First-principles data

With r2SCAN+SOC, we obtain for hole carriers in NASICON-type KSn2(PO4)3 (remark: The holes are so heavy that they may hop rather than move in bands, which the calculation assumes) a Seebeck coefficient S at T = 600 K and doping concentration 1e+18 cm⁻³ of 829 μV K⁻¹, a Seebeck coefficient S at T = 600 K and doping concentration 1e+19 cm⁻³ of 631 μV K⁻¹, a Seebeck coefficient S at T = 600 K and doping concentration 1e+20 cm⁻³ of 432 μV K⁻¹ and a Seebeck coefficient S at T = 600 K and doping concentration 1e+21 cm⁻³ of 233 μV K⁻¹.
With r2SCAN, we obtain for trigonal ZrTi3As2P2 (space group P3m1) a L* value of 75, an a* of 1, a b* (CIELAB color) of 3 and a C* (CIELAB color) of 3.
Calculations on Sr-site Lu (LuSr) in NaCl-type SrO (1/16 substitution) with PBEsol yield an energy of substitution of 0.0 eV.
With r2SCAN+D3(BJ), we obtain for monoclinic In2Al2Te5S (space group Cm) a bulk modulus B of 26 GPa.
Calculations on CuTiO3 (space group P-1) (at 600 K) with r2SCAN yield a frequency at which the normalised accumulated lattice thermal conductivity for 100 nm crystallites reaches 50% of 85 1/cm and a frequency at which the normalised accumulated lattice thermal conductivity for 100 nm crystallites reaches 90% of 303 1/cm.
Calculations on a Cu-on-Ge antisite (CuGe) in rhombohedral CuGeAsS (space group R3m) (in the growth regime where the defect forms most readily) with r2SCAN with HSE06 band edges (remark: further charges may be stable) yield a formation energy at the VBM for charge state 0 of 1.51 eV, a formation energy at the VBM for charge state -1 of 1.58 eV and a formation energy at the VBM for charge state -2 of 1.78 eV.
With PBEsol, we obtain for the (001) surface of BaAu2SiSe4 (space group I222) (12.4 Å film) a γ_surf of 0.3 J m-2.
With r2SCAN, we obtain for Ag3ZnSn (space group P21/m) a mean Bader effective charge Q_B of Ag of -0.16 e, a mean Bader effective charge Q_B of Zn of 0.21 e and a mean Bader effective charge Q_B of Sn of 0.26 e.
Calculations on rhombohedral NaLuTe2 (space group R-3m) with AM05 yield an electron effective mass m* of 0.40 mₑ.
With r2SCAN, we obtain for amorphous Fe87P13 (at.%) (remark: a learned potential made the glass) an isochoric specific heat capacity from harmonic phonons at 100 K of 0.246 kJ/(kg K), an isochoric specific heat capacity from harmonic phonons at 150 K of 0.338 kJ/(kg K), an isochoric specific heat capacity from harmonic phonons at 200 K of 0.387 kJ/(kg K), an isochoric specific heat capacity from harmonic phonons at 250 K of 0.415 kJ/(kg K), an isochoric specific heat capacity from harmonic phonons at 300 K of 0.432 kJ/(kg K) and an isochoric specific heat capacity from harmonic phonons at 400 K of 0.450 kJ/(kg K).
Calculations on tetragonal BaMg4Ge3 (space group P4/mmm) with SCAN yield an electronic density of states near the Fermi level (within about 0.2 eV) of 0.112 states/eV per atom.
With r2SCAN+SOC, we obtain for orthorhombic C8H8Cl4N4Pt (space group Cmce) a valence-band spin-splitting energy of 0.00 meV, a valence-band spin-splitting constant of 0.00 eV Å, a conduction band spin-splitting energy of 0.00 meV and a SOC-induced spin-splitting parameter α (conduction band) of 0.00 eV Å.
Calculations on cubic CaLa3Fe (space group Pm-3m) with r2SCAN yield an imaginary part of the interband dielectric function at 0.5 eV of 92, an imaginary part of the interband dielectric function at 0.75 eV of 49, an imaginary part of the interband dielectric function at 1 eV of 34, an imaginary part of the interband dielectric function at 1.25 eV of 26, an imaginary part of the interband dielectric function at 1.5 eV of 20 and an imaginary part of the interband dielectric function at 2 eV of 19.
With r2SCAN, we obtain for tetragonal K2PbNb2O7 (space group I4/mmm) a distance between the nearest niobium and oxygen atoms of 1.84 Å, a distance between the nearest potassium and oxygen atoms of 2.73 Å and a distance between the nearest lead and oxygen atoms of 2.81 Å.
With r2SCAN+SOC, we obtain for n-type carriers in cubic PtBe5 (space group F-43m) (remark: The undoped crystal's own electrons and holes change the coefficient by 10 μV/K or more up to 10¹⁹ per cm³ at 300 K, up to 10²⁰ at 600 K and up to 10²¹ at 900 K, and the second set's often at heavier doping and lower temperature too. Those values, of which some even have their sign reversed, hang on the gap, and on giving electrons and holes the same relaxation time. HSE06 gives these bands a gap of 0.31 eV) a Seebeck coefficient S at T = 300 K and doping concentration 1e+18 cm⁻³ of 46 μV K⁻¹, a Seebeck coefficient S at T = 300 K and doping concentration 1e+19 cm⁻³ of -156 μV K⁻¹, a Seebeck coefficient S at T = 300 K and doping concentration 1e+20 cm⁻³ of -184 μV K⁻¹ and a Seebeck coefficient S at T = 300 K and doping concentration 1e+21 cm⁻³ of -78 μV K⁻¹.
Calculations on triclinic NaTi8O13 (space group P1) with HSE06 yield a calculated direct gap E_g^dir of 1.60 eV.